Formula, Symmetry, Functional, Density [g/cm³], Energy above competing phases [meV/atom], Cohesive energy [eV/atom]
Cs2NaCu3F12, C2, r2SCAN, 4.29, -33, 3.58